First-principles data

Crystal; Symmetry; Method; Calculated band gap [eV]
CuC4N3; Ima2; r2SCAN+D4; 2.80
NaLi4F5; C2/m; DFT-HSE06; 10.26